Computed values

PET-OMat-S (machine-learned potential) gives CuAgCdSiSe₂Te₂ (space group C2) a volume of the unit cell of 440.0 Å³ and a number of atoms in the cell of 16.
DFT (r2SCAN) predicts that Sm₂CuAs₃O (space group Pnma) has a cell volume of 547.7 Å³ and a number of formula units Z of 4.
r2SCAN+SOC predicts that In2AlGaS4 (space group I-42m) has a cell volume of 365.7 Å³, a number of formula units Z of 2 and a volume per atom of 22.86 Å³.
DFT (r2SCAN) gives AgPbBiF₆ (space group P3̄1c) a volume of the conventional unit cell of 333.4 Å³, a number of atoms in the cell of 18 and a volume per atom of 18.52 Å³.
DFT (PBE) gives NbTaV₂O₈ (space group Pmmm) a unit cell volume of 134.9 Å³ and a number of atoms in the cell of 12.
DFT (r2SCAN) gives antifluorite magnesium germanide (space group Fm3̄m) a unit cell volume of 256.6 Å³ and a number of atoms in the cell of 12.
DFT (r2SCAN) gives TaWCo₆ (space group I4mm) a unit cell volume (Z = 2) of 184.4 Å³.
hybrid DFT (HSE06) predicts that TaPd (space group P4/nmm) has a unit cell volume (4 atoms) of 65.41 Å³.
DFT (PBEsol) gives Li₂BaMgAs₂O₈ (space group P3̄) a volume of the conventional unit cell of 168.9 Å³ and a number of formula units Z of 1.
DFT (PBEsol) predicts that KMgBi (space group P4/nmm) has a volume of the unit cell of 198.0 Å³, a number of formula units Z of 2 and a volume per atom of 33.00 Å³.
DFT (r2SCAN) gives Fe₃GaN (space group Cmcm) (remark: doubtful) a cell volume V (20 atoms) of 217.2 Å³.
DFT (PBE) gives Ga4Sb2AsP (space group P-42m) a unit cell volume of 207.8 Å³, a number of formula units Z of 1 and a volume per atom of 25.98 Å³.
r2SCAN+rVV10 gives Ge₇SiAs₈Se₈ (space group Fdd2) a unit cell volume of 4906 Å³, a number of formula units Z of 8 and a volume per atom of 25.55 Å³.
hybrid DFT (HSE06) gives Ba5SrMo4O18 (space group C2) a unit cell volume of 820.4 Å³ and a number of formula units Z of 2.
DFT (r2SCAN) predicts that CsCl-type LuAu has a conventional cell volume of 43.18 Å³ and a number of formula units Z of 1.
DFT (r2SCAN) predicts that Ac₂Au (space group Pnma) has a cell volume V of 419.5 Å³, a number of formula units Z of 4 and a volume per atom of 34.96 Å³.